Simulation summary

Within DFT (r2SCAN), CaF2-type nickel disilicide is found to have a cell volume of 156.0 Å³ and a number of formula units Z of 4.

Within hybrid DFT (HSE06), tetragonal Au4 Co1 Ru4 in I4/mmm (remark: doubtful) is found to have a cell volume (18 atoms) of 279.8 Å³.

Within SevenNet-l3i5 (machine-learned potential), monoclinic Br4 Cs5 H1 in C2/m is found to have a cell volume (20 atoms) of 953.8 Å³.

Within DFT (r2SCAN), orthorhombic Nb1 Si4 Ti1 W2 in Pmm2 is found to have a cell volume of 121.3 Å³, a number of formula units Z of 1 and a volume per atom of 15.16 Å³.

LaYGaN3 in C2/c was studied in r2SCAN+rVV10, where its cell volume (Z = 8) equals 693.6 Å³.

Within DFT (r2SCAN), orthorhombic Al1 Pr1 Pt1 in Pnma is found to have a cell volume (Z = 4) of 255.5 Å³.

tetragonal Al2 Fe3 Ga1 in P4/mmm was studied in DFT (PBEsol), where its cell volume (Z = 1) equals 69.29 Å³ and its volume per atom equals 11.55 Å³.

Within revTPSS, HP3-silicon(IV) sulfide is found to have a cell volume (Z = 4) of 267.5 Å³.